DFT results

We ran r2SCAN meta-GGA on ZrTi2CuN in Cmcm and found that its cell volume V is 283.4 Å³ and its number of formula units Z is 4. When Na3LiC2O6 in Cm is calculated with DFT (PBE), the volume of the unit cell is 290.4 Å³ and the number of atoms in the cell is 24. We ran SevenNet-l3i5 (machine-learned potential) on Cs3LaBr6 in Fm-3m and found that its volume of the unit cell is 2055 Å³ and its number of formula units Z is 4. We ran DFT (PBEsol) on HfNb2CN2 in P3m1 and found that its unit cell volume is 65.90 Å³ and its number of formula units Z is 1. We ran DFT (PBEsol) on SbSe2 in C2/c and found that its cell volume is 661.9 Å³, its number of formula units Z is 8 and its volume per atom is 27.58 Å³. When Bi3GaTa11NbO36 in P1 is calculated with r2SCANh, the cell volume V is 642.2 Å³ and the number of formula units Z is 1. We ran r2SCAN meta-GGA on MgZn2S3 in P63mc and found that its unit cell volume is 247.2 Å³, its number of formula units Z is 2 and its volume per atom is 20.60 Å³. When Hf2TiPt9 in P-3m1 is calculated with r2SCAN meta-GGA, the conventional cell volume (12 atoms) is 189.1 Å³. We ran r2SCAN meta-GGA on KTl4Np3O12 in Im-3m and found that its unit cell volume (Z = 2) is 669.6 Å³ and its volume per atom is 16.74 Å³. We ran r2SCAN meta-GGA on IrPtGe2 in P21/m and found that its volume of the conventional unit cell (Z = 2) is 127.7 Å³ and its volume per atom is 15.96 Å³. When Rb4OBr2 in I4/mmm is calculated with r2SCAN meta-GGA, the cell volume V is 512.8 Å³, the number of atoms in the cell is 14 and the volume per atom is 36.63 Å³. We ran HSE06 hybrid DFT on YIn2GaN4 in Pm and found that its unit cell volume (8 atoms) is 119.3 Å³. When HfZr2O6 in P-31m is calculated with MACE-MPA-0+D3(BJ) (machine-learned potential), the volume of the unit cell (9 atoms) is 113.6 Å³ and the volume per atom is 12.63 Å³. We ran HSE06+D3(BJ) on TiNb3S4Se4 in P3m1 and found that its unit-cell volume is 234.6 Å³ and its number of atoms in the cell is 12. We ran r2SCAN+D3(BJ)-ATM on Ca2SnSiO6 in C2/m and found that its cell volume V is 213.5 Å³ and its number of atoms in the cell is 20. When Au2CuZn in P4/mmm is calculated with SOGGA, the unit cell volume is 58.11 Å³, the number of atoms in the cell is 4 and the volume per atom is 14.53 Å³. We ran r2SCAN meta-GGA on ordered CdSe0.5Te0.5 in Pmmn and found that its unit-cell volume (8 atoms) is 204.5 Å³. We ran DFT (PBEsol) on Co2Cu5Ni5 in C2/m and found that its unit-cell volume (24 atoms) is 258.2 Å³. We ran PET-OMat-S (machine-learned potential) on Nb3In in P4/mmm and found that its unit cell volume is 76.84 Å³ and its number of formula units Z is 1. When chalcopyrite magnesium germanium phosphide is calculated with r2SCAN+rVV10, the unit cell volume (Z = 4) is 350.1 Å³. We ran r2SCAN+rVV10 on YCrI in P-3m1 and found that its unit cell volume (6 atoms) is 176.3 Å³. When ordered PtIn0.5Ga0.5 in P4/mmm is calculated with r2SCAN meta-GGA, the cell volume (4 atoms) is 65.05 Å³ and the volume per atom is 16.26 Å³. When ordered Sn0.8Ge0.2Te in R-3m is calculated with r2SCAN0, the volume of the unit cell (hexagonal axes) is 925.3 Å³ and the number of atoms in the cell is 30. We ran r2SCAN meta-GGA on NiRhCu4 in P4/mmm and found that its unit cell volume is 70.44 Å³ and its number of atoms in the cell is 6. We ran HISS+SOC on Sc2TaNbGe2 in P-4m2 and found that its conventional cell volume is 113.0 Å³ and its number of formula units Z is 1. When BaMn3Ti18O38 in R-3 is calculated with r2SCAN+U, the cell volume (hexagonal axes) is 1980 Å³, the number of formula units Z is 3 and the volume per atom is 11.00 Å³. We ran MACE-MPA-0+D3(BJ) (machine-learned potential) on MgHg2ZnS4 in P3m1 and found that its unit cell volume (16 atoms) is 374.4 Å³. When yttrium(III) bromide in C2/m is calculated with DFT-LDA, the volume of the unit cell is 515.2 Å³ and the number of atoms in the cell is 16. We ran r2SCAN meta-GGA on Ca2Au3In in Imm2 and found that its unit cell volume (12 atoms) is 300.1 Å³. We ran r2SCAN meta-GGA on RhNiCuAl3 in Amm2 and found that its unit-cell volume (12 atoms) is 151.9 Å³ and its volume per atom is 12.66 Å³. We ran r2SCAN+rVV10 on TiZrVTe6 in Cm and found that its unit cell volume is 506.5 Å³ and its number of atoms in the cell is 18. We ran r2SCAN meta-GGA on Ag5BiF8 in I-4 and found that its volume of the conventional unit cell (28 atoms) is 392.6 Å³.